Calculated properties

- Tl₂Ta₄O₁₁ (C2/c, no. 15): HSE06 hybrid DFT calculated Eg 3.2 eV
- K₂FeGe₃Se₈ (P2₁, no. 4): r2SCAN+D3 (remark: D3 may have made this false) calculated Eg 0.8 eV; vs measured: band gap = 1.95 eV (monoclinic)
- Ni4Pd2Pt3 (C2/m): HSE06 hybrid DFT calculated Eg 0.0 eV
- SrGeF (R3̄m, no. 166), [11̄00], [112̄0] shear strain component = +2.25%: DSH calculated Eg 1.2 eV
- Ti9SnO20 (C2/m): HSE06 hybrid DFT calculated Eg 3.5 eV
- calcium fluorotitanate (CaTiF₆) (Fm3̄m, no. 225): HSE06 hybrid DFT calculated Eg 7.1 eV
- dipotassium hexafluorozirconate (K₂ZrF₆) (P6̄2m, no. 189): PBEsol+SOC calculated Eg 6.6 eV
- La₂PdCu₄Ga₃ (P4̄m2, no. 115): r2SCAN meta-GGA calculated Eg 0.0 eV